At the DFT (r2SCAN) level, La8Co3Pt2 in C2/m shows an energy above hull of 139 meV/atom, a cohesive energy of 4.71 eV/atom, a states at Fermi level of 0.70 per eV per atom, an unenhanced Sommerfeld coefficient of 21.6 mJ/(mol K²), a density of 7.13 g/cm³ and a formation energy with spin-orbit coupling of -0.313 eV/atom. According to DFT (r2SCAN), MnCo2GaN in P4/mmm has an energy above hull of 172 meV/atom, a cohesive energy of 4.24 eV/atom, a states at Fermi level of 0.52 per eV per atom, an unenhanced Sommerfeld coefficient of 6.10 mJ/(mol K²) and a density of 7.82 g/cm³. At the DFT (r2SCAN) level, MgAg3Ga7 in P3m1 shows an energy above hull of 87 meV/atom, a cohesive energy of 2.71 eV/atom, a states at Fermi level of 0.34 per eV per atom, an unenhanced Sommerfeld coefficient of 8.8 mJ/(mol K²) and a density of 6.97 g/cm³. According to DFT (r2SCAN), Cu2AgZn2Ga2 in C2/m has an energy above hull of 106 meV/atom, a cohesive energy of 2.75 eV/atom, a states at Fermi level of 0.25 per eV per atom, an unenhanced Sommerfeld coefficient of 4.20 mJ/(mol K²) and a density of 8.33 g/cm³. At the r²SCAN+rVV10 level, NbNiTeSe in Pmna shows an energy above hull of 38 meV/atom, a cohesive energy of 4.84 eV/atom, a states at Fermi level of 0.42 per eV per atom, an unenhanced Sommerfeld coefficient of 3.96 mJ/(mol K²), a density of 7.07 g/cm³ and a formation energy with spin-orbit coupling of -0.609 eV/atom. According to DFT (r2SCAN), Pt3In2Bi in Cmcm has an energy above hull of 7 meV/atom, a cohesive energy of 4.53 eV/atom, a states at Fermi level of 0.38 per eV per atom, an unenhanced Sommerfeld coefficient of 5.46 mJ/(mol K²), a density of 13.44 g/cm³ and a formation energy with spin-orbit coupling of -0.448 eV/atom. At the DFT (r2SCAN) level, La3RuSn in Pm shows an energy above hull of 26 meV/atom, a cohesive energy of 4.88 eV/atom, a states at Fermi level of 0.66 per eV per atom, an unenhanced Sommerfeld coefficient of 7.75 mJ/(mol K²), a density of 6.90 g/cm³ and a formation energy with spin-orbit coupling of -0.606 eV/atom. At the DFT (r2SCAN) level, PdCuAuIn in Pmmm shows an energy above hull of 33 meV/atom, a cohesive energy of 3.74 eV/atom, a states at Fermi level of 0.37 per eV per atom, an unenhanced Sommerfeld coefficient of 3.48 mJ/(mol K²), a density of 12.49 g/cm³ and a formation energy with spin-orbit coupling of -0.289 eV/atom.